Calculated properties

cassiterite (SnO₂), (101) face, 5.3 Å thick / HSEsol / surface electron affinity 6.1 eV; vs measured: SnO2 (rutile, P42/mnm): surface electron affinity = 4.5 eV (approximate, from conduction band minimum versus vacuum)
Ge3Si (space group Pmc21), (010) surface, 20.6 Å film, hydrogen-capped / DFT-r2SCAN / surface electron affinity 3.6 eV
tetragonal Mg₂SnGeP₄ (110) surface (space group I4̄), outermost layer P, subsurface MgSn, from the bulk band edges / DFT-r2SCAN / surface electron affinity 3.6 eV
Sn2GeSi (space group Pm), (010) surface, 14.8 Å film, hydrogen-capped / DFT-r2SCAN / surface electron affinity 3.7 eV
monoclinic BiSBr (space group P2₁/m), two-dimensional structure, 5L / r2SCAN+D3(BJ) / surface electron affinity 4.9 eV
monoclinic Sb₂Te₃ (001) surface (space group C2/m), outermost layer 2 Te, subsurface Sb, from the bulk band edges / DFT-HSE06 / surface electron affinity 4.5 eV
monoclinic Ba₃Se₄I₂ (111̄) surface (space group C2/c), outermost layer I, subsurface Ba, from the bulk band edges / DFT-HSE06 / surface electron affinity 2.7 eV
triclinic Au₂SnF₈ (11̄1) surface (space group P1̄), outermost layer F, subsurface F and AuF, from the bulk band edges / DFT-HSE06 / surface electron affinity 6.8 eV
tetragonal MgHgSi₂As₄ (110) surface (space group I4̄), outermost layer As, subsurface HgSi, from the bulk band edges / DFT-HSE06 / surface electron affinity 4.1 eV
rhombohedral Ba₂Re₆S₁₁ (011̄2) surface (space group R3̄c), outermost layer half a layer of S, subsurface BaS, from the bulk band edges / DFT-HSE06 / surface electron affinity 2.8 eV
monoclinic CuInSeS (110) surface (space group Cc), outermost layer S, subsurface In, from the bulk band edges / DFT-HSE06 / surface electron affinity 4.9 eV
Sb₂S₃, two-dimensional structure, uniaxially strained by +1.6% along a shortest lattice vector, transverse dimensions unchanged / TPSS / electron affinity 4.2 eV
orthorhombic In₄AsP₃ (001) surface (space group Amm2), outermost layer half a layer of In, subsurface AsP, from the bulk band edges / r2SCAN+rVV10 / surface electron affinity 4.1 eV
thoreaulite (SnTa₂O₆), (110) face, outermost layer half a layer of O, subsurface Ta, 2 O, Sn, O, O and O, from the bulk band edges / DFT-r2SCAN / surface electron affinity 3.4 eV
rhombohedral SbI₃ (101̄4) surface, outermost layer I (out of SbI₂), subsurface half a layer of I, SbI (out of SbI₂) and SbI₂, from the bulk band edges / r2SCAN+rVV10 / surface electron affinity 4.0 eV
orthorhombic SnSiGe₂ (110) surface (space group Imm2), hydrogen-terminated film, 11.8 Å thick / HSE12 / surface electron affinity 3.2 eV
monoclinic RbNaMgO₂ (001) surface (space group C2/c), 4.6 Å thick / DFT-r2SCAN / surface electron affinity 1.5 eV
orthorhombic ScSbTe₃ (102) surface (space group Pnma), outermost layer Sb (out of SbTe₃), subsurface Te, 2 Te (out of SbTe₃), Sc and Te, from the bulk band edges / r2SCAN+rVV10 / surface electron affinity 3.7 eV
monoclinic NaO₂Br (010) surface (space group P2₁/c), 5.7 Å thick / r2SCAN+SOC / surface electron affinity 2.1 eV
monoclinic Cu(BF₄)₂ (100) surface (space group C2/m), outermost layer F, subsurface B, F and 2 F, from the bulk band edges / DFT-HSE06 / surface electron affinity 6.9 eV
orthorhombic La₂HfSe₅ (100) surface (space group Pnma), outermost layer Se, subsurface Se and 2 La, from the bulk band edges / DFT-HSE06 / surface electron affinity 3.3 eV
rhombohedral Hf₂CSe (112̄0) surface (space group R3m), 5.1 Å thick / HSE03 / surface electron affinity 3.6 eV
monoclinic Al₂O₃ (110) surface (space group C2/c), 9.3 Å thick / DFT (LDA) / surface electron affinity 4.3 eV; vs measured: Al2O3 (amorphous): surface electron affinity = 3 eV
Ca3GeN3 (space group R-3), (0001) surface, ending in 3 Ca over GeN3, from the bulk band edges / DFT-HSE06 / surface electron affinity 1.2 eV